Formula  Symmetry  System  Theory  Work function Φ [eV]
(001)-oriented Mo6W surface  I4/mmm, tetragonal  11.0 Å thick film  PBEsol  3.98
(100)-oriented Al4Zn2Na surface  Cmmm, orthorhombic  -  r²SCAN  3.89
ScPtAl  Pnma  (001) surface, ending in Sc over Pt  r²SCAN  3.59
(110)-oriented FeMnCuS4 surface  P4122, tetragonal  Cu termination above Mn2Fe2S8  r²SCAN  5.74
(001)-oriented Zr3ON surface  C2/m, monoclinic  -  r²SCAN  4.11
SmCoSi2  Cmcm  (110) surface, ending in Sm over Si  r²SCAN  3.16
Mo3GaSi5  C2  (20-1) surface  r²SCAN  4.52
(11-20)-oriented CuPtRhMg3Y3 surface  P-6, hexagonal  2 Mg termination above RhPtCu  r²SCAN  3.41
Zr3Si2  P4/mbm  (210) surface  r²SCAN  3.73
(001)-oriented In4Au2Ba3 surface  C2/m, monoclinic  Ba termination above In  r²SCAN  2.74
(100)-oriented ScGd3O surface  Pm-3m, cubic  Gd2O termination above GdSc  r²SCAN  2.71
(120)-oriented molybdenum pentoxide surface  I-4, tetragonal  -  r²SCAN  4.70